{"compound": "ordered Sn₀.₃Si₀.₇", "space_group": "No. 119", "method": "GGA-PBEsol", "unit cell volume [Å³]": 475.3, "number of atoms in the cell": 20}
{"compound": "cubic perovskite SrZrO₃", "method": "GGA-PBEsol", "volume of the unit cell (5 atoms) [Å³]": 70.44}
{"compound": "intermetallic TiW₂Mn", "space_group": "No. 129", "method": "r²SCAN", "volume of the conventional unit cell [Å³]": 116.6, "number of atoms in the cell": 8, "volume per atom [Å³]": 14.58}
{"compound": "intermetallic Ti₂NiAl₃", "space_group": "No. 166", "method": "PET-OMat-S (machine-learned potential)", "unit cell volume (hexagonal axes) [Å³]": 269.4, "number of formula units Z": 3, "volume per atom [Å³]": 14.97}
{"compound": "HfCO₄", "space_group": "No. 2", "method": "r2SCAN+rVV10", "unit cell volume (72 atoms) [Å³]": 936.0}
{"compound": "Bi₂Ge₃O₉", "space_group": "No. 176", "method": "r²SCAN", "volume of the conventional unit cell [Å³]": 422.0, "number of atoms in the cell": 28}
{"compound": "Pb₃Sc₂Cr₂As₂O₅", "space_group": "No. 139", "method": "SevenNet-l3i5 (machine-learned potential)", "unit cell volume [Å³]": 467.1, "number of atoms in the cell": 28, "volume per atom [Å³]": 16.68}
{"compound": "Mg6Pt2In", "space_group": "Immm", "method": "r²SCAN", "unit cell volume [Å³]": 733.7, "number of formula units Z": 4}
{"compound": "orthorhombic Bi₂SiO₅", "space_group": "No. 36", "method": "r²SCAN", "unit cell volume (32 atoms) [Å³]": 446.7}
{"compound": "intermetallic MgMn₂Pt₉", "space_group": "No. 123", "method": "GGA-PBEsol", "cell volume V (12 atoms) [Å³]": 175.5}
{"compound": "RaSr3Ti4O12", "space_group": "P4/mmm", "method": "r2SCANh", "cell volume V (Z = 1) [Å³]": 243.2}
{"compound": "intermetallic BaIrNiZn", "space_group": "No. 160", "method": "GGA-PBEsol", "volume of the conventional unit cell (hexagonal axes, 12 atoms) [Å³]": 254.6, "volume per atom [Å³]": 21.21}
{"compound": "aluminum lead oxide (AlPbO₂)", "space_group": "No. 194", "method": "MACE-MPA-0 (machine-learned potential)", "conventional cell volume (8 atoms) [Å³]": 145.5}
{"compound": "Sc2Zr10Ga4C7Br", "space_group": "R3m", "method": "r²SCAN", "cell volume V (hexagonal axes, 72 atoms) [Å³]": 1174, "volume per atom [Å³]": 16.31}
{"compound": "Lu₄Se₅S", "space_group": "No. 2", "method": "r²SCAN", "cell volume V [Å³]": 262.5, "number of formula units Z": 1}
{"compound": "Na₆S₅O", "space_group": "No. 143", "method": "MACE-MPA-0 (machine-learned potential)", "unit cell volume [Å³]": 271.8, "number of atoms in the cell": 12}
{"compound": "tungsten gallium chloride (WGaCl₆)", "space_group": "No. 216", "method": "HSE", "unit-cell volume (32 atoms) [Å³]": 933.8}
{"compound": "intermetallic SrIn₇Sn₄", "space_group": "No. 2", "method": "r²SCAN", "cell volume [Å³]": 340.8, "number of formula units Z": 1, "volume per atom [Å³]": 28.40}
{"compound": "rock-salt LiCl", "method": "GGA-PBEsol", "volume of the conventional unit cell [Å³]": 129.6, "number of atoms in the cell": 8}
{"compound": "intermetallic WNi₂Os", "space_group": "No. 59", "method": "r²SCAN", "unit cell volume (8 atoms) [Å³]": 101.0}
{"compound": "intermetallic ScOsPdAl", "space_group": "No. 216", "method": "r²SCAN", "unit-cell volume (16 atoms) [Å³]": 244.2}
{"compound": "cobalt rhenium arsenide (CoReAs₂)", "space_group": "No. 194", "method": "HSE", "volume of the unit cell (Z = 2) [Å³]": 115.1, "volume per atom [Å³]": 14.38}
{"compound": "VMnPd4", "space_group": "Pmmm", "method": "r²SCAN", "unit cell volume [Å³]": 87.90, "number of atoms in the cell": 6}
{"compound": "silver copper tin antimonide (Ag₁₀Cu₂Sn₃Sb)", "space_group": "No. 6", "method": "r²SCAN", "cell volume V [Å³]": 291.3, "number of formula units Z": 1, "volume per atom [Å³]": 18.21}
{"compound": "barium iron tantalum oxide (Ba₂FeTaO₆)", "space_group": "No. 123", "method": "SevenNet-l3i5 (machine-learned potential)", "volume of the unit cell (10 atoms) [Å³]": 139.1}
{"compound": "RbKTe", "space_group": "F-43m", "method": "r2SCAN+rVV10", "conventional cell volume [Å³]": 574.2, "number of formula units Z": 4, "volume per atom [Å³]": 47.85}
{"compound": "C15 ZrNi₂", "method": "GGA-PBEsol", "volume of the conventional unit cell [Å³]": 324.8, "number of atoms in the cell": 24}
{"compound": "ordered Sr₀.₂₅Ca₀.₂₅Ba₀.₅ZrO₃", "space_group": "No. 139", "method": "GGA-PBEsol", "unit-cell volume (40 atoms) [Å³]": 573.2}
{"compound": "LiScO2", "space_group": "I41/amd", "method": "r²SCAN", "volume of the unit cell (16 atoms) [Å³]": 162.1, "volume per atom [Å³]": 10.13}
{"compound": "ordered Al₀.₇₅Ga₀.₂₅P₀.₅As₀.₅", "space_group": "No. 6", "method": "GGA-PBEsol", "cell volume V [Å³]": 172.6, "number of atoms in the cell": 8, "volume per atom [Å³]": 21.57}
{"compound": "LiTlPuSe3", "space_group": "Cmcm", "method": "r2SCAN+rVV10", "cell volume [Å³]": 630.2, "number of atoms in the cell": 24}
{"compound": "anti-CdI2-type Ti2O", "space_group": "P-3m1", "method": "r²SCAN", "conventional cell volume (3 atoms) [Å³]": 36.30}